r2SCAN meta-GGA run on monoclinic Bi4Ti3O12 finished: unit cell volume = 489.8 Å³, number of formula units Z = 2, volume per atom = 12.89 Å³
r2SCAN meta-GGA run on monoclinic TaPt2B [P21/m] finished: unit cell volume (48 atoms) = 641.3 Å³
r2SCAN meta-GGA run on trigonal Zr3CN2 [P-3m1] finished: unit cell volume = 74.49 Å³, number of formula units Z = 1
PET-OMat-S (machine-learned potential) run on 2H-ZnSe finished: unit cell volume (Z = 2) = 94.59 Å³